{"formula": "Li9SrCd3", "sg": "C2/m, No. 12", "xc": "r²SCAN", "EFG Vzz (Sr) [×10²¹ V/m²]": 2.45, "Sr quadrupolar coupling constant CQ (absolute value) [MHz]": 18.1, "highest ν_NQR(Sr) [MHz]": 3.00}
{"formula": "NaSnN", "sg": "P63mc", "xc": "r2SCAN+rVV10", "elastic constant C11 [GPa]": 171, "elastic constant C12 [GPa]": 41.3, "elastic constant C13 [GPa]": 16.3, "elastic constant C33 [GPa]": 96.6, "elastic constant C44 [GPa]": 18.9}
{"formula": "huanzalaite (MgWO4)", "xc": "r2SCAN+U", "clamped-ion dielectric constant ε∞ for polaron modeling": 4.06, "static dielectric constant ε0 in the Fröhlich polaron model": 13.3, "average LO phonon energy [meV]": 80}
{"formula": "Mg4P6N12Se", "sg": "I-43m, No. 217", "case": "(211)-oriented surface, a half layer of N termination above 2 P, from the bulk band edges", "xc": "r²SCAN", "E_vac − E_CBM [eV]": 1.8}
{"formula": "FrOCN", "sg": "Ima2, No. 46", "xc": "r²SCAN", "elastic constant C44 [GPa]": 7.8, "elastic constant C55 [GPa]": 5.1, "elastic constant C66 [GPa]": 6.5}
{"formula": "MgScCu2", "sg": "P4/mmm, No. 123", "xc": "GGA-PBEsol", "lowest zone-center optical phonon frequency (negative if imaginary) [cm-1]": 112.9, "300 K lattice-scattering resistivity in the basal plane [μΩ·cm]": 13.04, "phonon resistivity ρph parallel to c at room temperature [μΩ·cm]": 10.78, "electron-phonon coupling constant λ": 0.357, "mean free path le of conduction electrons at room temperature [nm]": 8.021}
{"formula": "AlN", "case": "aluminum-vacancy-assisted migration of aluminum-site zirconium, wurtzite, -2 charge state", "xc": "HSE", "remark": "this method missed its lab check", "migration energy Em for 3D transport [eV]": 2.99}
{"formula": "Ca2Au6Si", "sg": "Fm-3m, No. 225", "xc": "r²SCAN", "free-carrier plasma frequency [eV]": 6.41, "RMS Fermi velocity [×10⁵ m/s]": 10.3, "figure of merit ρ0λ [×10⁻¹⁶ Ω m²]": 12.9}